Simulation summary

[r²SCAN] Ag1 Au2 Pd1 in P4/mmm: absorptive part of the interband relative permittivity at 0.5 eV = 18, absorptive part of the interband relative permittivity at 0.75 eV = 16, absorptive part of the interband relative permittivity at 1 eV = 14, absorptive part of the interband relative permittivity at 1.25 eV = 15, absorptive part of the interband relative permittivity at 1.5 eV = 17, absorptive part of the interband relative permittivity at 2 eV = 12
[r²SCAN] Ga1 Ir1 Ru1 Ta1 in I-4m2: absorptive part of the interband relative permittivity at 3 eV = 28, absorptive part of the interband relative permittivity at 5 eV = 15
[r²SCAN] Ag1 Pd4 Sn3 Sr2 in P-4m2: absorptive part of the interband relative permittivity at 0.5 eV = 67, absorptive part of the interband relative permittivity at 0.75 eV = 49, absorptive part of the interband relative permittivity at 1 eV = 26, absorptive part of the interband relative permittivity at 1.25 eV = 20, absorptive part of the interband relative permittivity at 1.5 eV = 14, absorptive part of the interband relative permittivity at 2 eV = 7.6
[r2SCAN+rVV10] Ir1 Se8 Ti3 in R-3m: absorptive part of the interband relative permittivity at 0.5 eV = 3.9, absorptive part of the interband relative permittivity at 0.75 eV = 7.9, absorptive part of the interband relative permittivity at 1 eV = 14, absorptive part of the interband relative permittivity at 1.25 eV = 11, absorptive part of the interband relative permittivity at 1.5 eV = 8.9, absorptive part of the interband relative permittivity at 2 eV = 12
[r²SCAN] ScRu4Sn6 in I-42m: absorptive part of the interband relative permittivity at 3 eV = 16, absorptive part of the interband relative permittivity at 5 eV = 13
[r²SCAN] Ga1 Nb1 Zr2 in P4/mmm: absorptive part of the interband relative permittivity at 0.5 eV = 66, absorptive part of the interband relative permittivity at 0.75 eV = 43, absorptive part of the interband relative permittivity at 1 eV = 27, absorptive part of the interband relative permittivity at 1.25 eV = 24, absorptive part of the interband relative permittivity at 1.5 eV = 23, absorptive part of the interband relative permittivity at 2 eV = 21
[r²SCAN] Ag1 Al1 Ca1 Y1 in F-43m: absorptive part of the interband relative permittivity at 0.5 eV = 50, absorptive part of the interband relative permittivity at 0.75 eV = 27, absorptive part of the interband relative permittivity at 1 eV = 18, absorptive part of the interband relative permittivity at 1.25 eV = 9.1, absorptive part of the interband relative permittivity at 1.5 eV = 8.4, absorptive part of the interband relative permittivity at 2 eV = 11
[r²SCAN] Co1 Ga1 Ir1 Zn1 in F-43m: absorptive part of the interband relative permittivity at 0.5 eV = 24, absorptive part of the interband relative permittivity at 0.75 eV = 34, absorptive part of the interband relative permittivity at 1 eV = 35, absorptive part of the interband relative permittivity at 1.25 eV = 38, absorptive part of the interband relative permittivity at 1.5 eV = 36, absorptive part of the interband relative permittivity at 2 eV = 19
[r²SCAN] Sr2RhCu3Ge4 in P-4m2: absorptive part of the interband relative permittivity at 0.5 eV = 61, absorptive part of the interband relative permittivity at 0.75 eV = 38, absorptive part of the interband relative permittivity at 1 eV = 40, absorptive part of the interband relative permittivity at 1.25 eV = 30, absorptive part of the interband relative permittivity at 1.5 eV = 18, absorptive part of the interband relative permittivity at 2 eV = 10
[r²SCAN] Ir1 Ni2 Zn1 in Cmmm: absorptive part of the interband relative permittivity at 0.5 eV = 114, absorptive part of the interband relative permittivity at 0.75 eV = 52, absorptive part of the interband relative permittivity at 1 eV = 37, absorptive part of the interband relative permittivity at 1.25 eV = 35, absorptive part of the interband relative permittivity at 1.5 eV = 30, absorptive part of the interband relative permittivity at 2 eV = 20
[r²SCAN] Pd6 Si1 Zn1 in I4/mmm: absorptive part of the interband relative permittivity at 3 eV = 10, absorptive part of the interband relative permittivity at 5 eV = 5.2
[r²SCAN] Mg1 Rh2 Sn4 in R-3m: absorptive part of the interband relative permittivity at 0.5 eV = 63, absorptive part of the interband relative permittivity at 0.75 eV = 56, absorptive part of the interband relative permittivity at 1 eV = 26, absorptive part of the interband relative permittivity at 1.25 eV = 17, absorptive part of the interband relative permittivity at 1.5 eV = 12, absorptive part of the interband relative permittivity at 2 eV = 11